Q: What does r2SCAN+rVV10 give for K3Sn5Cl3F10 (space group Cmcm)?
A: The electrons per atom (filled shells, Cl 3p) is 5.5, the band centre from the valence band top (filled shells, Cl 3p) is -2.12 eV, the electrons per atom (filled shells, F 2p) is 5.6 and the band centre from the valence band top (filled shells, F 2p) is -4.33 eV.

Task: estimate the LDA result for TaRe2S5Se (space group P3m1).
Answer: density of states within about 0.2 eV of the Fermi level 0.820 states/eV per atom and largest spin moment on one atom 0.001 μB